Simulation summary

KMoPO5Cl (space group P4/nmm), (100) surface, 6.4 Å film by HSE06 hybrid DFT => theoretical VBM–CBM gap 3.05 eV
V₄Ga₂N (space group I4₁/amd, #141) by r2SCAN meta-GGA => theoretical VBM–CBM gap 0.00 eV
InTeS (space group P21/c) by HSE06 hybrid DFT => theoretical VBM–CBM gap 0.00 eV
Sr(In₀.₂₅Y₀.₇₅)₂O₄ (space group Pnma, #62), random substitutional alloy by HSE06 hybrid DFT => theoretical VBM–CBM gap 4.89 eV
zircon-type ScAsO4 (space group I41/amd) by r2SCAN meta-GGA => theoretical VBM–CBM gap 4.70 eV
KNa2In3Cl6 (space group C2/m) by r2SCAN+rVV10 => theoretical VBM–CBM gap 2.86 eV
La2CoZn16 (space group R3m) by r2SCAN meta-GGA => theoretical VBM–CBM gap 0.00 eV
La2In3GaAl4 (space group Amm2) by GGA-PBEsol => theoretical VBM–CBM gap 0.00 eV
Y3Ru2Rh (space group P4/mmm) by r2SCAN meta-GGA => theoretical VBM–CBM gap 0.00 eV
RhCu (space group Pm3̄m, #221) by revTPSS => theoretical VBM–CBM gap 0.00 eV
WNi8 (space group I4/mmm) by DFT-LDA => theoretical VBM–CBM gap 0.00 eV
Bi₂SbTe (space group R3̄m, #166) by DFT-LDA (remark: doubtful: it relaxed to a cell whose proportions differ from the given one's by over 8%) => theoretical VBM–CBM gap 0.00 eV
NaClO2·3H2O (space group P-1) by HSE06 hybrid DFT => theoretical VBM–CBM gap 4.89 eV
La₂RuFeSi₄ (space group Amm2, #38) by WC => theoretical VBM–CBM gap 0.00 eV
ordered In₀.₆₂₅Al₀.₃₇₅P (space group Cm, #8), keeping the In₅Al₃As₈ lattice by DSH => theoretical VBM–CBM gap 1.58 eV
HgTl₅Te₂ (space group I4/mcm, #140) by HSE06 hybrid DFT => theoretical VBM–CBM gap 0.00 eV